* HgZn3STe3 [R3m]: MACE-MPA-0 (machine-learned potential) unit cell volume (hexagonal axes) 699.9 Å³, number of formula units Z 3
* SnGe2S3 [Immm]: PET-MAD-S 1.6 (machine-learned potential) unit cell volume (12 atoms) 258.9 Å³